| compound | symmetry | case | theory | remark | result |
|---|---|---|---|---|---|
| Sr2RhAuIn4 | Amm2 | - | r²SCAN | - | E_hull 17 meV per atom; cohesive energy of the solid 3.38 eV per atom; DOS at the Fermi level 0.43 per eV per atom; Sommerfeld constant without mass enhancement 8.00 mJ/(mol K²); theoretical density 7.76 g cm⁻³; E_form (SOC) -0.633 eV per atom |
| Mg2As | I4/mmm | - | r²SCAN | - | E_hull 127 meV per atom; cohesive energy of the solid 2.63 eV per atom; DOS at the Fermi level 0.16 per eV per atom; Sommerfeld constant without mass enhancement 1.14 mJ/(mol K²); theoretical density 3.49 g cm⁻³ |
| NiPtB2 | I-4m2 | 4.5 GPa | PBEsol+DMFT | - | electronic specific heat coefficient 1.460 mJ/(mol K²) |
| Ac2O3 | P-3m1 | - | r²SCAN | - | vib. entropy (50 K) 17.5 J/(mol K); vib. entropy (100 K) 49.5 J/(mol K); vib. entropy (200 K) 105.0 J/(mol K); vib. entropy (298 K) 146.5 J/(mol K); vib. entropy (600 K) 227.5 J/(mol K); vib. entropy (1000 K) 290.0 J/(mol K) |
| Hg3Te2S | Cmc2_1 | - | r2SCAN+rVV10 | - | E_hull 28 meV per atom; cohesive energy of the solid 1.88 eV per atom; DOS at the Fermi level 0.004 per eV per atom; Sommerfeld constant without mass enhancement 0.048 mJ/(mol K²); theoretical density 7.84 g cm⁻³; E_form (SOC) -0.175 eV per atom |
| amorphous Hf oxynitride with 35% N | - | - | r2SCAN+rVV10 | a learned potential made the glass | vibrational entropy at 300 K 2.50 k_B per atom; ZPE 67.3 meV per atom |
| NiIn in which Au and Sb respectively replace 5 of 12 Ni and 2 of 12 In atoms | - | - | r²SCAN | it fails the test of stability | ΔV/V on formation from the elements -4.70 %; formation enthalpy -0.1845 eV/atom; ΔE vs. competing phases 0.0557 eV/atom |
| Ta5Mo4 | I4/mmm | (100) surface, 4.8 Å film | PBEsol+DMFT | - | electronic specific heat coefficient 30.051 mJ/(mol K²) |
| BeSnAsP | I212121 | - | r²SCAN | - | isochoric heat capacity C_V at T = 50 K 19.6 J/(mol K); isochoric heat capacity C_V at T = 100 K 43.6 J/(mol K); isochoric heat capacity C_V at T = 200 K 72.0 J/(mol K); isochoric heat capacity C_V at T = 298 K 84.4 J/(mol K); isochoric heat capacity C_V at T = 600 K 95.2 J/(mol K); isochoric heat capacity C_V at T = 1000 K 98.0 J/(mol K) |
| Mg2Pd3Pt4 | C2/m | - | r²SCAN | - | E_hull 34 meV per atom; cohesive energy of the solid 4.75 eV per atom; DOS at the Fermi level 0.70 per eV per atom; Sommerfeld constant without mass enhancement 14.85 mJ/(mol K²); theoretical density 13.91 g cm⁻³; E_form (SOC) -0.466 eV per atom |
| Cs2SiS3 | C2/m | - | r2SCAN+rVV10 | - | isochoric heat capacity C_V at T = 50 K 62.4 J/(mol K); isochoric heat capacity C_V at T = 100 K 93.6 J/(mol K); isochoric heat capacity C_V at T = 200 K 121.8 J/(mol K); isochoric heat capacity C_V at T = 298 K 134.4 J/(mol K); isochoric heat capacity C_V at T = 600 K 145.2 J/(mol K); isochoric heat capacity C_V at T = 1000 K 148.2 J/(mol K) |
| CaFe2SiP | I4mm | - | PBEsol+DMFT | - | electronic specific heat coefficient 13.275 mJ/(mol K²) |
| Ag4CuI5 | C2/m | - | r2SCAN+rVV10, harmonic | - | max. phonon freq. (r2SCAN) 149 cm⁻¹; lattice vibrational entropy (r2SCAN, T = 298 K) 533 J/(mol K); most negative vibrational frequency with the r2SCAN meta-GGA (0 if all frequencies are real) 0 cm⁻¹; one-dimensional root-mean-square displacement of silver at 0 K from r2SCAN 0.0558 angstrom; silver phonon band centre ω_av (r2SCAN) 71 cm⁻¹; r²SCAN average force constant of silver 40 N/m |
| YRhGa | Pnma | - | r²SCAN | - | vib. entropy (50 K) 12.9 J/(mol K); vib. entropy (100 K) 42.0 J/(mol K); vib. entropy (200 K) 85.5 J/(mol K); vib. entropy (298 K) 113.7 J/(mol K); vib. entropy (600 K) 165.0 J/(mol K); vib. entropy (1000 K) 203.1 J/(mol K) |
| RhIn4 | P4/mmm | - | PBEsol+DMFT | - | electronic specific heat coefficient 7.130 mJ/(mol K²) |
| Y4Co3Pt | P4/mmm | - | PBEsol+DMFT | - | electronic specific heat coefficient 29.920 mJ/(mol K²) |
| Ti3RuRh2 | P4/mmm | - | r²SCAN | - | E_hull 26 meV per atom; cohesive energy of the solid 6.00 eV per atom; DOS at the Fermi level 0.92 per eV per atom; Sommerfeld constant without mass enhancement 13.02 mJ/(mol K²); theoretical density 8.53 g cm⁻³ |
| Ti2MoAl | Fm-3m | - | PBEsol+DMFT | - | electronic specific heat coefficient 8.660 mJ/(mol K²) |
| MgSrRh4 | F-43m | - | PBEsol+DMFT | - | electronic specific heat coefficient 22.908 mJ/(mol K²) |
| CaMnIn5 | P4/mmm | - | r²SCAN | - | E_hull 16 meV per atom; cohesive energy of the solid 2.73 eV per atom; DOS at the Fermi level 0.41 per eV per atom; Sommerfeld constant without mass enhancement 6.65 mJ/(mol K²); theoretical density 6.52 g cm⁻³ |
| Ti2InO | P6_3/mmc | - | PBEsol+DMFT | - | electronic specific heat coefficient 9.668 mJ/(mol K²) |
| ordered Mg0.5Zn0.5Al | Pnma | - | r²SCAN | - | E_hull 67 meV per atom; cohesive energy of the solid 2.59 eV per atom; DOS at the Fermi level 0.31 per eV per atom; Sommerfeld constant without mass enhancement 1.46 mJ/(mol K²); theoretical density 3.40 g cm⁻³ |
| Pa4H15 | I-43d | - | r²SCAN | - | E_hull 0.0 meV per atom; cohesive energy of the solid 3.59 eV per atom; DOS at the Fermi level 0.27 per eV per atom; Sommerfeld constant without mass enhancement 12.3 mJ/(mol K²); theoretical density 9.06 g cm⁻³; E_form (SOC) -0.410 eV per atom |
| NiIrSn2 | Pnnm | - | r²SCAN | - | E_hull 0.0 meV per atom; cohesive energy of the solid 4.84 eV per atom; DOS at the Fermi level 0.42 per eV per atom; Sommerfeld constant without mass enhancement 4.00 mJ/(mol K²); theoretical density 11.01 g cm⁻³; E_form (SOC) -0.253 eV per atom |
| Sc4CoGa3 | P4/mmm | - | r²SCAN | - | E_hull 19 meV per atom; cohesive energy of the solid 4.26 eV per atom; DOS at the Fermi level 0.32 per eV per atom; Sommerfeld constant without mass enhancement 6.08 mJ/(mol K²); theoretical density 5.18 g cm⁻³ |
| Er11In6Ge4 | I4/mmm | - | r²SCAN | - | E_hull 0.0 meV per atom; DOS at the Fermi level 0.38 per eV per atom; Sommerfeld constant without mass enhancement 18.7 mJ/(mol K²); theoretical density 9.03 g cm⁻³ |
| VOI | P2/c | - | PBEsol+DMFT | - | electronic specific heat coefficient 52.32 mJ/(mol K²) |
| VWCN | P3m1 | - | PBEsol+DMFT | - | electronic specific heat coefficient 1.780 mJ/(mol K²) |
| NbNi14Al | P4/mmm | - | r²SCAN | - | E_hull 47 meV per atom; cohesive energy of the solid 4.84 eV per atom; DOS at the Fermi level 1.03 per eV per atom; Sommerfeld constant without mass enhancement 38.9 mJ/(mol K²); theoretical density 8.86 g cm⁻³ |
| PtAg4Au | P4/mmm | - | r²SCAN | - | E_hull 34 meV per atom; cohesive energy of the solid 3.46 eV per atom; DOS at the Fermi level 0.32 per eV per atom; Sommerfeld constant without mass enhancement 4.50 mJ/(mol K²); theoretical density 13.51 g cm⁻³; E_form (SOC) -0.025 eV per atom |
| NbFePt2 | P4/mmm | - | PBEsol+DMFT | - | electronic specific heat coefficient 20.320 mJ/(mol K²) |
| GeSb3Te6 | P2_1/m | - | r2SCAN+rVV10 | - | E_hull 65 meV per atom; cohesive energy of the solid 2.80 eV per atom; DOS at the Fermi level 0.34 per eV per atom; Sommerfeld constant without mass enhancement 8.0 mJ/(mol K²); theoretical density 6.10 g cm⁻³; E_form (SOC) -0.048 eV per atom |